V2Ni2PtPd in Pmm2, No. 25
functional: DFT-PBEsol
volume of the conventional unit cell (6 atoms): 75.44 Å³

Nb4MoSi3C8 in P3m1
functional: DFT-r2SCAN
volume of the conventional unit cell: 201.5 Å³
number of formula units Z: 1
volume per atom: 12.59 Å³

BaPbZr2O6 in Cmmm
functional: DFT-PBE
volume of the conventional unit cell (20 atoms): 297.5 Å³

antifluorite Rb2Te in Fm-3m
functional: DFT-r2SCAN
volume of the conventional unit cell (12 atoms): 626.9 Å³
volume per atom: 52.24 Å³

Ba2BiNbO6 in Pmm2, No. 25
functional: DFT-PBEsol
volume of the conventional unit cell (10 atoms): 172.6 Å³
volume per atom: 17.26 Å³

CuPtPS2 in Cmc2_1, No. 36
functional: DFT-r2SCAN
volume of the conventional unit cell: 331.8 Å³
number of formula units Z: 4

TaWMoN3 in R3, No. 146
functional: SevenNet-0 (machine-learned potential)
volume of the conventional unit cell (hexagonal axes, Z = 3): 192.2 Å³
volume per atom: 10.68 Å³

Rb3BiSe3 in P2_13, No. 198
functional: r2SCAN+rVV10
volume of the conventional unit cell (Z = 4): 1024 Å³